1. AuCu2In [F-43m]: rVV10 cell volume 265.3 Å³, number of atoms in the cell 16
2. La₂Cd₃As₄ [P3m1, #156]: r²SCAN unit cell volume 244.4 Å³, number of formula units Z 1
3. Ba₂BiBr [R3̄m, #166]: r²SCAN+rVV10 volume of the unit cell (hexagonal axes, 12 atoms) 507.7 Å³
4. AuAgCu₂ [I4/mmm, #139]: r²SCAN unit cell volume (Z = 2) 115.6 Å³
5. Au₂Al [C2/m, #12]: PBEsol conventional cell volume (Z = 4) 199.2 Å³, volume per atom 16.60 Å³
6. ZnSiP₂ (zinc silicon phosphide) [R3m, #160]: PBEsol volume of the conventional unit cell (hexagonal axes) 226.9 Å³, number of formula units Z 3
7. YIn₂AlN₄ [Cmmm, #65]: r²SCAN unit cell volume (16 atoms) 192.4 Å³
8. Cs₂Na₃LiF₆ [C2, #5]: PBEsol volume of the conventional unit cell (Z = 2) 391.7 Å³
9. MnPd9Bi2 [P4/mmm]: r²SCAN unit cell volume (12 atoms) 197.2 Å³, volume per atom 16.43 Å³
10. W3VSi2C6 [P3m1]: r²SCAN unit cell volume 141.0 Å³, number of formula units Z 1
11. SnHfSi₂O₈ [Imm2, #44]: r²SCAN cell volume V (Z = 2) 241.2 Å³
12. Sc₃AlGe₂Se₂ [I4/mmm, #139]: SevenNet-0 (machine-learned potential) volume of the unit cell (16 atoms) 331.9 Å³
13. Zr₄Ti₄CdAg₃ [I4mm, #107]: HSE06 unit cell volume 466.4 Å³, number of atoms in the cell 24
14. Sc4SbTeS2 [P2/m]: r²SCAN unit cell volume (Z = 1) 170.0 Å³
15. Ca₂MgAu₄Al₃ [P4̄m2, #115]: r²SCAN volume of the conventional unit cell 207.1 Å³, number of formula units Z 1
16. IrSbTe [P2₁3, #198]: optB86b-vdW volume of the unit cell (12 atoms) 268.9 Å³
17. EuVN₂ [R3̄m, #166]: PBE unit cell volume (hexagonal axes) 139.4 Å³, number of formula units Z 3, volume per atom 11.62 Å³
18. Zn₅BeSe₄Br₄ [Cmm2, #35]: HSE06 conventional cell volume (Z = 2) 762.4 Å³
19. PbS (lead(II) sulfide) [I4/mmm, #139]: rev-vdW-DF2 unit cell volume (4 atoms) 106.0 Å³
20. Nb2NiPt3 [C2]: PET-OMat-S (machine-learned potential) unit cell volume 185.9 Å³, number of atoms in the cell 12
21. BaTh₃Ir₂ [P6/mmm, #191]: r²SCAN+rVV10 volume of the unit cell (6 atoms) 187.4 Å³
22. FeB-type titanium monosilicide [Pnma, #62]: r²SCAN volume of the unit cell 117.9 Å³, number of formula units Z 4
23. Zr₅AlSn₃ [P6₃/mcm, #193]: r²SCAN cell volume (Z = 2) 387.5 Å³
24. HgCdTe₂ [P4̄m2, #115]: PBE cell volume V 145.3 Å³, number of atoms in the cell 4